First-principles data

[SevenNet-l3i5 (machine-learned potential)] In4SbAs5 in Imm2: cell volume V = 612.7 Å³, number of formula units Z = 2
[OFR2] Ta4Mo3Ir in Pmmm: cell volume V = 130.4 Å³, number of formula units Z = 1